Calculated properties

r²SCAN with spin–orbit coupling predicts that holes in CsLuS2 [R-3m] has a S (600 K, doping 1e+18 cm⁻³) of 652 μV/K, a S (600 K, doping 1e+19 cm⁻³) of 454 μV/K, a S (600 K, doping 1e+20 cm⁻³) of 266 μV/K and a S (600 K, doping 1e+21 cm⁻³) of 120 μV/K.

r²SCAN with spin–orbit coupling predicts that n-type carriers in Sc<sub>2</sub>TeSe<sub>2</sub> [#71] (remark: The undoped crystal's own electrons and holes change the coefficient by 10 μV/K or more up to 10¹⁹ per cm³ at 900 K, and the second set's often at heavier doping and lower temperature too. Those values hang on the gap, and on giving electrons and holes the same relaxation time. r2SCAN usually makes a gap too narrow. HSE06 gives these bands a gap of 1.16 eV) has a S (600 K, doping 1e+18 cm⁻³) of -641 μV/K, a S (600 K, doping 1e+19 cm⁻³) of -446 μV/K, a S (600 K, doping 1e+20 cm⁻³) of -256 μV/K and a S (600 K, doping 1e+21 cm⁻³) of -97 μV/K.

r²SCAN with spin–orbit coupling gives n-type carriers in BiSb<sub>3</sub>Te<sub>6</sub> [#160] (remark: The undoped crystal's own electrons and holes change the coefficient by 10 μV/K or more up to 10¹⁹ per cm³ at 300 K, up to 10¹⁹ at 600 K and up to 10²⁰ at 900 K, and the second set's often at heavier doping and lower temperature too. Those values, of which some even have their sign reversed, hang on the gap, and on giving electrons and holes the same relaxation time. r2SCAN usually makes a gap too narrow. HSE06 gives these bands a gap of 0.13 eV) a S (600 K, doping 1e+18 cm⁻³) of 76 μV/K and a S (600 K, doping 1e+20 cm⁻³) of -98 μV/K.

HSE06 with spin–orbit coupling gives n-type carriers in Al<sub>2</sub>BaSi<sub>3</sub>O<sub>4</sub>N<sub>4</sub> [#36] a S (600 K, doping 1e+18 cm⁻³) of -510 μV/K, a S (600 K, doping 1e+19 cm⁻³) of -314 μV/K and a S (600 K, doping 1e+20 cm⁻³) of -137 μV/K.

HSE06 with spin–orbit coupling gives holes in SrAl2Sb2 [R-3m] a S (600 K, doping 1e+18 cm⁻³) of 96 μV/K, a S (600 K, doping 1e+19 cm⁻³) of 186 μV/K and a S (600 K, doping 1e+20 cm⁻³) of 71 μV/K.

HSE06 with spin–orbit coupling predicts that n-type carriers in La<sub>3</sub>AsS<sub>6</sub> [#36] has a S (600 K, doping 1e+18 cm⁻³) of -692 μV/K, a S (600 K, doping 1e+19 cm⁻³) of -494 μV/K, a S (600 K, doping 1e+20 cm⁻³) of -297 μV/K and a S (600 K, doping 1e+21 cm⁻³) of -106 μV/K.

r²SCAN with spin–orbit coupling predicts that holes in Li4Sr3Sb4 [Immm] (remark: The undoped crystal's own electrons and holes change the coefficient by 10 μV/K or more up to 10²⁰ per cm³ at 300 K, up to 10²¹ at 600 K and up to 10²¹ at 900 K, and the second set's often at heavier doping and lower temperature too. Those values, of which some even have their sign reversed, hang on the overlap, and on giving electrons and holes the same relaxation time. r2SCAN can close a real gap. HSE06 gives these bands no gap) has a S (600 K, doping 1e+18 cm⁻³) of -6 μV/K, a S (600 K, doping 1e+19 cm⁻³) of -6 μV/K, a S (600 K, doping 1e+20 cm⁻³) of 1 μV/K and a S (600 K, doping 1e+21 cm⁻³) of 35 μV/K.

HSE06 with spin–orbit coupling gives n-type carriers in Sc<sub>2</sub>Cu<sub>2</sub>Ba<sub>3</sub>O<sub>5</sub>S<sub>2</sub> [#139] a S (600 K, doping 1e+18 cm⁻³) of -491 μV/K, a S (600 K, doping 1e+19 cm⁻³) of -295 μV/K and a S (600 K, doping 1e+20 cm⁻³) of -116 μV/K.